DFT results

Within r2SCAN+rVV10, monoclinic SrAg<sub>2</sub>SnSe<sub>2</sub>S<sub>2</sub> in No. 5 (at 300 K) is found to have a cubic forces at classical thermal displacements percent of harmonic of 22, a four phonon percent of heat carrying phonons scattering of 20 and a tunnelling percent of conductivity of 35.
Within r2SCAN+rVV10, TlTmSe2 in R-3m (at 600 K) is found to have a cubic forces at classical thermal displacements percent of harmonic of 29, a four phonon percent of heat carrying phonons scattering of 31 and a tunnelling percent of conductivity of 14.